DFT results

- LiTlCd2Br6 (C2/c): r2SCAN+rVV10 formation energy -1.08 eV/atom
- Sc8AsSe3S4 (R-3m): r2SCAN meta-GGA formation energy -1.95 eV/atom
- trigonal ordered Na0.5Li0.5TaS2 (P-3m1, trigonal): PET-OMAD-S (machine-learned potential) formation energy -1.32 eV/atom
- tetragonal Bi2OSe2 (P4/nmm, tetragonal): vdW-DF-cx formation energy -0.68 eV/atom